Simulation summary

HSE06 predicts that HfSnPt2S8 (P2/m) (remark: doubtful: it includes the strain energy of another functional's geometry) has a formation enthalpy of -0.73 eV per atom.
r2SCAN predicts that argyrodite ClLi6O5P has a Kurtz–Perry effective second-harmonic generation coefficient dKP of 0.27 pm/V, a max. d_SHG (all polarizations parallel) of 0.37 pm/V, a refraction index of 1.61 and a Miller coefficient of 0.066 pm/V.
optB88-vdW gives Cs2GaInSe4 (C2, monoclinic) a calculated bandgap of 2.02 eV.
r2SCAN gives O8Pu2Sr (C2/m, monoclinic) a formation energy relative to the convex hull of 157 meV/atom, a cohesive energy per atom of 5.29 eV per atom, a density of 6.22 g cm⁻³ and an energy of formation including the spin-orbit interaction of -2.557 eV per atom.
r2SCAN+rVV10 predicts that Ba8IrAu2 (C2/m) has an elastic stiffness C44 of 5.1 GPa, an elastic stiffness C55 of 4.1 GPa, an elastic stiffness C66 of 5.6 GPa, an elastic stiffness C15 of -0.3 GPa, an elastic stiffness C25 of 0.7 GPa and an elastic stiffness C35 of -2.3 GPa.
r2SCAN with HSE06 band edges gives C on O's site in Dy2O3 (Ia-3) (remark: 4f levels left out) a (-1/-2) thermodynamic transition level above the valence band edge of 4.14 eV and a (-1/-2) thermodynamic transition level below the conduction band edge of 1.34 eV.
PET-MAD, on structures that it relaxed and DFT didn't gives the Mn3Pd7 (510) surface (C2/m, monoclinic) (remark: on (510), C next to Mn, H to Mn and Pd) a MLIP activation barrier Ea for dissociation of adsorbed CH4 at MLIP-optimized geometries of 0.34 eV, a transition-state energy for CH4 dissociation (MLIP energies and geometries) of -0.16 eV and a MLIP energy of adjacent coadsorbed CH4 fragments (MLIP-relaxed structures) of -0.75 eV.
r2SCAN predicts that AmH4Mg (Cmc2_1, orthorhombic) has a calculated band gap including spin-orbit coupling of 0.00 eV.
r2SCAN predicts that Bi2O7Y2 (Fd-3m, cubic) has an unscreened intraband plasma energy of 1.31 eV, a lowest bulk plasmon energy of 0.78 eV, a width of the transparent region above the plasmon frequency of 1.36 eV, a solar absorptance of an opaque sample of 81 %, a VLT (10 nm film) of 77 % and an avg. Im ε_inter for λ from 800 to 2500 nm of 0.11.
r2SCAN predicts that O6P2Pd (Pmna, orthorhombic) (temp. 600 K) has a lattice thermal conductivity κL of 6.7 W/m·K, a monoisotopic lattice thermal conductivity of 6.8 W/m·K, a lattice thermal conductivity κL for 100 nm grains of 5.2 W/m·K, a lattice heat diffusivity of 2.6 mm²/s, a constant-volume heat capacity of 2.58 MJ/(m³ K) and a heat-capacity-weighted anharmonic linewidth-to-frequency ratio in percent of 2.5.
r2SCAN + SOC predicts that p-type carriers in Ca5STe4 (Immm, orthorhombic) has an absolute Seebeck coefficient S(T = 600 K) at doping level N = 1e+18 cm⁻³ of 496 μV/K, an absolute Seebeck coefficient S(T = 600 K) at doping level N = 1e+19 cm⁻³ of 303 μV/K, an absolute Seebeck coefficient S(T = 600 K) at doping level N = 1e+20 cm⁻³ of 143 μV/K and an absolute Seebeck coefficient S(T = 600 K) at doping level N = 1e+21 cm⁻³ of 47 μV/K.
r2SCAN predicts that Cu3NiY2 (Pmm2, orthorhombic) has an elastic stiffness C44 of 11.9 GPa, an elastic stiffness C55 of 24.1 GPa and an elastic stiffness C66 of 23.0 GPa.